First-principles data

Formula, Space group, System, Functional, Seebeck coefficient with 10¹⁹ holes per cm³ at 300 K by AMSET [μV/K], Peak power factor with holes at 300 K by AMSET [μW/(cm K²)], Peak power factor with holes at 300 K by AMSET along the best axis [μW/(cm K²)], Ratio of the best axis's peak power factor with holes at 300 K by AMSET to the worst axis's at that doping, Peak figure of merit with holes at 300 K for an assumed lattice
KTl3Cu4O4, Cm, "temperature: 300, bands: hse06, carriers: holes, doping: 19", "AMSET without the carriers' screening of phonons (r2SCAN's bands fitted to HSE06's, with spin-orbit coupling)", 358, 2.8, 4.7, 3.7, 0.07